| Formula | Space group | System | experiment | Method | Remark | Result |
|---|---|---|---|---|---|---|
| Cl1 F1 H4 Mg2 Rb2 | I4/mmm, No. 139 | - | - | PBEsol | - | polycrystalline shear wave velocity 3.071 km s⁻¹; Debye temperature from elastic constants 403.3 K |
| film of amorphous La0.6Si0.4O1.7 on 4H-SiC | - | - | - | r2SCAN with hybrid band edges | a learned potential made the glass; this method failed a lab check: barrier for electrons | ΔEc (La0.6Si0.4O1.7 relative to 4H-SiC) 1.641 eV |
| ZnIn | P21/m | - | - | r2SCAN | - | E_f 0.04 eV/atom |
| Al1 Cu6 Zn5 | Cmmm, No. 65 | - | - | r2SCAN | - | lightness (L*) 75; color coordinate a* 36; CIELAB yellow-blue coordinate b* -2; CIELAB chroma C* 36 |
| tetragonal Sr2NiWO6 | - | - | - | r2SCAN | - | elastic shear modulus 60 GPa; E 159 GPa |
| CsYSiO4 | P21/m | - | - | r2SCAN | - | formation energy relative to the convex hull 27 meV/atom; cohesive energy 6.11 eV/atom; crystal density 4.33 g/cm3 |
| Ca1 Ga3 La1 S7 | P21, No. 4 | Y incorporated on the Ca sublattice (Y_Ca) | - | HSE06 | - | (1-/1+) transition level above the valence band 2.82 eV; (1-/1+) transition level below the conduction band 0.51 eV |
| Pt3Bi5Te | P2/m | - | - | r2SCAN+rVV10 | - | electric field gradient (EFG) Vzz at tellurium nuclei 8.30 ×10²¹ V/m² |
| C2 In1 Nb4 Si1 | P-6m2, No. 187 | - | - | r2SCAN | - | imaginary dielectric function ε2 (interband only) at 3 eV 19; imaginary dielectric function ε2 (interband only) at 5 eV 13 |
| mullite-type Al5O6(BO3) | - | at a temperature of 300 K | thermal conductivity = 4.96 W/(m K) (ceramic, 298 K, 99% dense) | r2SCAN | - | phononic part of the thermal conductivity for heat flow along the crystallographic a axis 12 W m-1 K-1; κL along b 7.0 W m-1 K-1; lattice thermal conductivity along the c axis 9.5 W m-1 K-1 |
| (110) Cr2 Fe1 Se4 surface | C2/m, No. 12 | terminated by half a plane of Fe over Se | - | r2SCAN | - | outward relaxation of surface Fe atoms relative to the slab center -1.58 Å |
| Ba1 Pb1 | Cmcm, No. 63 | - | - | r2SCAN | - | shortest Pb–Pb distance 3.14 Å; first-neighbor distance r(Ba–Pb) 3.69 Å |
| Bi2 Li3 Y1 | P-3m1, No. 164 | - | - | r2SCAN + SOC | The undoped crystal's own electrons and holes change the coefficient by 10 μV/K or more up to 10²⁰ per cm³ at 300 K, up to 10²⁰ at 600 K and up to 10²⁰ at 900 K, and the second set's often at heavier doping and lower temperature too. Those values, of which some even have their sign reversed, hang on the overlap, and on giving electrons and holes the same relaxation time. r2SCAN can close a real gap. HSE06 gives these bands no gap | intrinsic electron or hole concentration at 300 K 1.5e+20 per cm³; intrinsic electron or hole concentration at 600 K 1.8e+20 per cm³; intrinsic electron or hole concentration at 900 K 2.2e+20 per cm³ |
| DyPdSb | P63mc | electrons | - | HSE06 | - | Seebeck coefficient at 300 K and a carrier concentration of 1e+18 cm⁻³ -13 uV/K; Seebeck coefficient at 300 K and a carrier concentration of 1e+19 cm⁻³ -15 uV/K; Seebeck coefficient at 300 K and a carrier concentration of 1e+20 cm⁻³ -29 uV/K; Seebeck coefficient at 300 K and a carrier concentration of 1e+21 cm⁻³ -46 uV/K |
| As3 Nb4 P3 Ta2 | C2, No. 5 | Si incorporated on the P sublattice (Si_P) (next to 3 Nb and 3 Ta), on 1 of 9 sublattice sites | - | SG4 | - | calculated HOMO-LUMO energy gap ΔEHL 0.000 eV |
| NiBi3 | Im-3 | - | - | r2SCAN+rVV10 | - | ⟨q_Bader⟩(Ni) -0.26 e; ⟨q_Bader⟩(Bi) 0.09 e |
| BiCo3O8 | P21 | - | - | r2SCAN+U | - | electron density-of-states effective mass 7.7 m₀; effective DOS Nc (T = 300 K) 5.4e+20 per cm³; spacing of the two lowest conduction bands in the spin channel of the CBM 0.09 eV; hole mass 19 m₀; m*_DOS,h 11 m₀; hole effective density of states (Nv) at 300 K 8.6e+20 per cm³ |
| Ni1 O6 Pb1 Se2 | Cmc21, No. 36 | - | - | r2SCAN+U | - | Weiss constant θ -14 K |
| Cd2 S1 Se3 Sn1 | Cm, No. 8 | - | - | r2SCAN | - | E_f -0.62 eV/atom |
| Fe2 Pd3 Pt3 | Fmmm, No. 69 | - | - | PBEsol+SOC | not the ground state | density of electronic states g(E) within roughly 0.4 eV on either side of the Fermi level 1.078 states/eV per atom; largest local spin magnetic moment μ_spin 3.180 μB; maximum absolute m_orb over all atomic sites 0.077 μB |
| Fe1 Mn1 O4 | P2/c, No. 13 | - | - | r2SCAN+U | - | Fermi-level DOS projected onto Mn 3d orbitals (per eV per Mn atom) 0.12; Fermi-level DOS projected onto Fe 3d orbitals (per eV per Fe atom) 0.17; Fermi-level DOS projected onto O 2p orbitals (per eV per O atom) 0.26 |
| Hf5 Pd3 | P4/mmm, No. 123 | - | - | HSE06 | - | density of electronic states g(E) within roughly 0.2 eV on either side of the Fermi level 0.536 states/eV per atom; polycrystalline shear modulus in the Voigt-Reuss-Hill approximation 51.45 GPa; Young's modulus (Voigt–Reuss–Hill average) 137.5 GPa; elastic constant C11 223.6 GPa; elastic constant C12 96.19 GPa; elastic constant C13 112.6 GPa |
| CdBr2(0001) [4H polytype]/In6S7(101) interface | - | - | - | r2SCAN+rVV10 | - | separation work 0.189 J m-2; shortest interfacial contact distance 3.31 Å; interface dipole Δ -0.297 eV |
| Ti2Ag | I4/mmm | - | - | r2SCAN | - | crystal density 6.59 g/cm3; formation energy with respect to competing phases -7 meV/atom; cohesive energy 4.11 eV/atom; density of states at the Fermi level 0.54 per eV per atom |